BrIRb2 (P4/mmm)
functional: DFT-LDA
conventional cell volume: 135.8 Å³
number of atoms in the cell: 4

AgAu2In4Sn3 (Amm2)
functional: PET-OMAD-S (machine-learned potential)
volume of the unit cell (Z = 2): 455.6 Å³
volume per atom: 22.78 Å³

PbPdF6 (R-3)
functional: DFT (r2SCAN)
cell volume (hexagonal axes): 356.2 Å³
number of formula units Z: 3

Ba4SnTe5 (I4/mmm)
functional: r2SCAN+rVV10
unit cell volume: 822.8 Å³
number of atoms in the cell: 20

HfAu3 (R-3m)
functional: r2SCAN+D3(BJ)
unit cell volume (hexagonal axes, 12 atoms): 218.3 Å³

AgInTiZn (P4mm)
functional: LAK
cell volume V (Z = 1): 74.18 Å³
volume per atom: 18.55 Å³

Ag2BrI3 (Pm)
functional: r2SCAN+D3(BJ)
volume of the unit cell (6 atoms): 195.0 Å³
volume per atom: 32.50 Å³

ClCsF (I4/mmm)
functional: DFT (r2SCAN)
unit-cell volume (12 atoms): 344.9 Å³

Ba2Ge4Pt3Rh (P-4m2)
functional: DFT (r2SCAN)
conventional cell volume: 207.2 Å³
number of atoms in the cell: 10
volume per atom: 20.72 Å³

InGa2Al3Sb6 (Cm)
functional: DFT (PBEsol)
cell volume V: 717.1 Å³
number of atoms in the cell: 24

CoFe3 (P4/mmm)
functional: DFT (r2SCAN)
volume of the conventional unit cell (4 atoms): 46.00 Å³

Br5Cs3Pb (C2/c)
functional: r2SCAN+rVV10
volume of the unit cell: 4486 Å³
number of atoms in the cell: 108

Pd6Au5Al (Immm)
functional: DFT (r2SCAN)
cell volume: 381.8 Å³
number of formula units Z: 2
volume per atom: 15.91 Å³

lutetium sesquitelluride (R-3m)
functional: r2SCAN+rVV10
cell volume (hexagonal axes, 15 atoms): 491.2 Å³

HgMgS2 (I-42d)
functional: AM05
volume of the unit cell: 391.0 Å³
number of formula units Z: 4

Ge6S5Te (C2/m)
functional: SevenNet-0 (machine-learned potential)
remark: doubtful: it relaxed to a cell whose proportions differ from the given one's by over 8%
unit cell volume: 556.3 Å³
number of atoms in the cell: 24

Al3As2N (I-4m2)
functional: DFT (PBEsol)
conventional cell volume: 212.3 Å³
number of formula units Z: 2
volume per atom: 17.69 Å³

Cd2SeTe3Zn2 (Fmm2)
functional: MACE-MPA-0+D3(BJ) (machine-learned potential)
cell volume V: 962.1 Å³
number of formula units Z: 4

FGaHfP2 (P-6m2)
functional: r2SCAN+rVV10
unit cell volume: 93.49 Å³
number of formula units Z: 1

CuO2Sn (P4mm)
functional: DFT-LDA
cell volume (4 atoms): 58.30 Å³

Nb48Si15P (P1)
functional: DFT (r2SCAN)
unit cell volume (64 atoms): 1087 Å³

barium monosilicide (Cmcm)
functional: DFT (r2SCAN)
volume of the conventional unit cell: 253.0 Å³
number of formula units Z: 4

GeO8SnZn4 (C2/m)
functional: DFT-LDA
unit cell volume: 601.8 Å³
number of atoms in the cell: 56

AgCaPb2Pd (I-4m2)
functional: DFT (r2SCAN)
volume of the conventional unit cell: 257.5 Å³
number of formula units Z: 2
volume per atom: 25.75 Å³